When triclinic NiAg2Cu2Ir2 (P1) (Cm-type order, 46% pairs of dissimilar atoms) is calculated with DFT (PBEsol) (remark: doubtful: the average over energy may be far from the value at the Fermi level itself, and can even change the other way), the density of states N(E) averaged over approximately EF ± 0.4 eV is 0.830 states/eV per atom.
We ran BEEF-vdW on tetragonal Co7GeSi6 (P4/mmm) and found that its density of states N(E) averaged over approximately EF ± 0.4 eV is 0.597 states/eV per atom, its spin polarization near the Fermi level is -30.20 % and its largest single-site spin moment (m_max) is 0.591 μ_B.
We ran optB88-vdW on cubic IrSn2 (Fm-3m) and found that its density of states N(E) averaged over approximately EF ± 0.4 eV is 0.455 states/eV per atom.
When a neutral interstitial N atom in tetragonal MnPt5P (P4/mmm) (periodic cell with 28 atoms) is calculated with hybrid DFT (HSE06), the density of states N(E) averaged over approximately EF ± 0.4 eV is 0.255 states/eV per atom, the spin polarization near the Fermi level is 0.14 %, the total magnetic moment per cell is 18.77 μ_B and the largest single-site spin moment (m_max) is 4.444 μ_B.
We ran hybrid DFT (HSE06) on Lu substituting for Ag in Ag (Fm-3m) (1 in 27) and found that its density of states N(E) averaged over approximately EF ± 0.4 eV is 0.284 states/eV per atom.
When tetragonal W2Ir3Zn (P4/mmm) is calculated with DFT (r2SCAN) (remark: doubtful), the density of states N(E) averaged over approximately EF ± 0.4 eV is 0.428 states/eV per atom.
We ran DFT (r2SCAN) on a neutral vacancy in Ni (periodic cell with 27 atoms) and found that its density of states N(E) averaged over approximately EF ± 0.4 eV is 1.151 states/eV per atom, its spin polarization near the Fermi level is -74.31 %, its total magnetic moment per cell is 18.96 μ_B and its largest single-site spin moment (m_max) is 0.784 μ_B.
When the neutral Te vacancy in tetragonal Ti2Te (I4/mmm) (periodic cell with 27 atoms) is calculated with DFT (PBEsol), the density of states N(E) averaged over approximately EF ± 0.4 eV is 1.091 states/eV per atom.
We ran r²SCAN+D3(BJ)-ATM on orthorhombic Nb11Ta (Cmmm) (at 3 GPa) and found that its density of states N(E) averaged over approximately EF ± 0.4 eV is 1.334 states/eV per atom.
When the neutral Pt vacancy (site 2 of 4) in tetragonal NbPt9Zn2 (P4/mmm) (periodic cell with 24 atoms) is calculated with DFT (PBEsol), the density of states N(E) averaged over approximately EF ± 0.4 eV is 0.636 states/eV per atom.
We ran DFT (PBEsol) on Fe at the Ir position in monoclinic SrCa2LaIr (P2/m) (1 out of 6) and found that its density of states N(E) averaged over approximately EF ± 0.4 eV is 0.838 states/eV per atom, its spin polarization near the Fermi level is -8.71 % and its largest single-site spin moment (m_max) is 1.500 μ_B.
When tetragonal GaMnIr2 (P4/mmm) (parallel spins) is calculated with OFR2, the density of states N(E) averaged over approximately EF ± 0.4 eV is 0.398 states/eV per atom and the largest single-site spin moment (m_max) is 3.481 μ_B.
We ran r²SCAN+rVV10 on Si at the C position (next to 6 Hf) in monoclinic Hf2Ta4C5 (C2/m) (1 out of 15) and found that its density of states N(E) averaged over approximately EF ± 0.4 eV is 0.312 states/eV per atom.
We ran DFT (PBEsol) on In at the Ga position (8-fold site) in rhombohedral MgNi4Ga3 (R-3m) (1 out of 12) and found that its density of states N(E) averaged over approximately EF ± 0.4 eV is 0.487 states/eV per atom.
When tetragonal Pt2Fe5Pd (I4/mmm) is calculated with DFT (PBEsol), the density of states N(E) averaged over approximately EF ± 0.4 eV is 0.972 states/eV per atom, the spin polarization near the Fermi level is -37.89 %, the modulus of rigidity (Hill average) is 80.77 GPa, the Hill Young's modulus EH is 213.1 GPa, the max. Γ phonon freq. (computed cell) is 274.4 1/cm and the largest single-site spin moment (m_max) is 2.785 μ_B.
We ran HSEsol on Ge5Si10C (P3m1) and found that its density of states N(E) averaged over approximately EF ± 0.4 eV is 0.030 states/eV per atom.
We ran HISS+SOC on orthorhombic B5N3AsP (Amm2) and found that its density of states N(E) averaged over approximately EF ± 0.4 eV is 0.102 states/eV per atom.
We ran MGGAC on V2Sn2S3Se5 (P3m1) (spins ferromagnetic) and found that its density of states N(E) averaged over approximately EF ± 0.4 eV is 0.361 states/eV per atom, its spin polarization near the Fermi level is 72.17 % and its largest single-site spin moment (m_max) is 1.541 μ_B.
When orthorhombic CdSnAs2 (Ama2) is calculated with DFT (r2SCAN), the density of states N(E) averaged over approximately EF ± 0.4 eV is 0.103 states/eV per atom and the ΔE relative to the I-42d configuration is 36.99 meV/atom.
We ran DFT (PBEsol) on a neutral S vacancy (3-fold site) in Fe3S8 (R-3) (33-atom cell) and found that its density of states N(E) averaged over approximately EF ± 0.4 eV is 0.472 states/eV per atom, its spin polarization near the Fermi level is -8.72 %, its total magnetic moment per cell is 2.689 μ_B and its largest single-site spin moment (m_max) is 0.553 μ_B.
We ran DFT (r2SCAN) on monoclinic In3Se (C2/m) and found that its density of states N(E) averaged over approximately EF ± 0.4 eV is 0.354 states/eV per atom.
We ran DFT (r2SCAN) on C4N5S3 (P-1) (-1% biaxial strain in the (100) plane) and found that its density of states N(E) averaged over approximately EF ± 0.4 eV is 0.185 states/eV per atom.
We ran DFT (r2SCAN) on Li substituting for Ga (site 2 of 3) in Ca2Zn3Ga4Si (C222) (1 in 12) and found that its density of states N(E) averaged over approximately EF ± 0.4 eV is 0.267 states/eV per atom.
When MnNiCu2 (P4/mmm) is calculated with DFT (r2SCAN), the density of states N(E) averaged over approximately EF ± 0.4 eV is 0.300 states/eV per atom, the spin polarization near the Fermi level is -7.87 % and the largest single-site spin moment (m_max) is 3.925 μ_B.
When triclinic PdRh3Ni4As2P2 (P1) is calculated with DFT (PBEsol), the density of states N(E) averaged over approximately EF ± 0.4 eV is 0.369 states/eV per atom and the ΔE relative to the I4mm configuration is -1.623 meV/atom.
When orthorhombic LaOsAl4 (Pmma) (under biaxial strain of -1.2% in the (010) plane) is calculated with vdW-DF-cx, the density of states N(E) averaged over approximately EF ± 0.4 eV is 0.409 states/eV per atom.
When In at the Mo position (next to 6 S) in trigonal TiMoS3Te (P3m1) (1 out of 6) is calculated with r²SCAN+D3(BJ), the density of states N(E) averaged over approximately EF ± 0.4 eV is 0.467 states/eV per atom.
We ran AM05 on Sb at the Sn position in hexagonal Cu3Sn2Bi (P63/mmc) (1 out of 12) and found that its density of states N(E) averaged over approximately EF ± 0.4 eV is 0.401 states/eV per atom.
When hexagonal Ti5V (P-62m) is calculated with DFT (r2SCAN) (remark: doubtful: a missing or small moment may come from starting with too little spin, or none), the density of states N(E) averaged over approximately EF ± 0.4 eV is 1.347 states/eV per atom.
We ran DFT-LDA on tetragonal TiFe2Al (P4/mmm) and found that its density of states N(E) averaged over approximately EF ± 0.4 eV is 1.244 states/eV per atom and its largest single-site spin moment (m_max) is 0.000 μ_B.
When orthorhombic Mg3La3Sc3CdIn2 (Imm2) is calculated with DFT (r2SCAN), the density of states N(E) averaged over approximately EF ± 0.4 eV is 0.802 states/eV per atom, the max. Γ phonon freq. (computed cell) is 221.6 1/cm and the E_mix (ref. MgLaScIn and MgLaScCd, both F-43m) is -2.883 meV/atom.
We ran GFN1-xTB (tight binding) on a neutral Ge-on-C antisite defect in orthorhombic Ge5Si2C (Cmm2) (periodic cell with 32 atoms) and found that its density of states N(E) averaged over approximately EF ± 0.4 eV is 0.136 states/eV per atom.